Formula, Symmetry, System, Theory, Result
tetragonal HfCoRu2B, "P4/mmm, No. 123", -, DFT-r2SCAN, N_5d(EF) of Hf in states/(eV·Hf atom) 0.076; N_3d(EF) of Co in states/(eV·Co atom) 0.55; N_4d(EF) of Ru in states/(eV·Ru atom) 0.63; N_2p(EF) of B in states/(eV·B atom) 0.036
orthorhombic Sr2MgSb2, "Cmc2_1, No. 36", "-2.4% strain along the [001] axis, no transverse cell relaxation", DFT-PBEsol, calculated lowest direct bandgap 0.875 eV
Tl2Pd3Se4, Fmmm, "Mg substituting for Tl, 1 in 8", DFT-r2SCAN, cell length a 6.196 Å; ⟨d⟩ from the doped site to its 15 NNs 3.495 Å; volumetric strain based on volume per atom -0.327 %
normal spinel Mg2TiO4, Fd-3m, O vacancy, DFT-HSE06, (2+/1+) thermodynamic transition level above the valence band edge 2.39 eV; (2+/1+) thermodynamic transition level below the conduction band edge 3.91 eV; (1+/0) thermodynamic transition level above the valence band edge 4.26 eV; (1+/0) thermodynamic transition level below the conduction band edge 2.04 eV; (0/1−) thermodynamic transition level above the valence band edge 6.05 eV; (0/1−) thermodynamic transition level below the conduction band edge 0.25 eV